Computed values

DFT (r2SCAN) run on NaZnInS3O12 (R3c) finished: energy above the hull (EAH) = 8 meV atom⁻¹, cohesion energy = 4.32 eV atom⁻¹, volumetric mass density = 3.37 g/cm^3